{"compound": "barium zirconium oxide Ba₂Zr₂O₅", "space_group": "P4/mmm, tetragonal", "method": "DFT (LDA)", "unit-cell volume (9 atoms) [Å³]": 139.7}
{"compound": "potassium zinc nickel selenide K₄ZnNiSe₄", "space_group": "C2/m, monoclinic", "method": "hybrid DFT (HSE06)", "unit-cell volume [Å³]": 545.7, "number of atoms in the cell": 20}
{"compound": "Mn₂Fe intermetallic", "space_group": "C2/c, monoclinic", "method": "HSE03", "unit-cell volume [Å³]": 120.2, "number of atoms in the cell": 12, "volume per atom [Å³]": 10.02}
{"compound": "nickel rhodium germanide NiRhGe₂", "space_group": "P2₁/m, monoclinic", "method": "DFT (r2SCAN)", "unit-cell volume [Å³]": 115.0, "number of atoms in the cell": 8}
{"compound": "yttrium magnesium zinc sulfide Y₄MgZnS₈", "space_group": "F-43m, cubic", "method": "MACE-MPA-0 (machine-learned potential)", "unit-cell volume [Å³]": 1371, "number of formula units Z": 4}
{"compound": "Cs2Ge2Cl3Br3", "space_group": "P-4m2", "method": "PET-OMAD-S (machine-learned potential)", "unit-cell volume (10 atoms) [Å³]": 305.7, "volume per atom [Å³]": 30.57}
{"compound": "GaAlN2", "space_group": "P3m1", "method": "DFT (r2SCAN)", "unit-cell volume [Å³]": 43.67, "number of formula units Z": 1}
{"compound": "LaPtSbO6", "space_group": "P312", "method": "DFT (PBEsol)", "unit-cell volume (Z = 1) [Å³]": 124.4}
{"compound": "YSbO₂S", "space_group": "P2₁/m, monoclinic", "method": "DFT (PBE)", "unit-cell volume [Å³]": 203.1, "number of formula units Z": 2}
{"compound": "cesium potassium selenide CsKSe", "space_group": "P4/nmm, tetragonal", "method": "PET-OMat-S (machine-learned potential)", "unit-cell volume [Å³]": 248.5, "number of atoms in the cell": 6}
{"compound": "tin platinum selenide SnPt₄Se₁₀", "space_group": "C2/m, monoclinic", "method": "PBE+D3(BJ)", "unit-cell volume (30 atoms) [Å³]": 624.8, "volume per atom [Å³]": 20.83}
{"compound": "LaYO₃ (lanthanum yttriate)", "space_group": "P3m1, trigonal", "method": "DFT (PBEsol)", "unit-cell volume [Å³]": 73.33, "number of formula units Z": 1}